Simulation summary

crystal, symmetry, method, result
C22H32N8O10PtS4, P-1, r2SCAN+rVV10, minimum H–O interatomic distance 0.97 Å; minimum N–H interatomic distance 1.02 Å; minimum H–C interatomic distance 1.07 Å; minimum C–O interatomic distance 1.23 Å; minimum N–C interatomic distance 1.35 Å; minimum C–S interatomic distance 1.71 Å
DyMnGe, Pnma, r²SCAN, shear modulus of elasticity 51 GPa